Computed values

crystal & space group & method & net magnetisation [μB per formula unit] \\
\hline
In2Sn17 & R3 & r²SCAN+rVV10 & 0.00 \\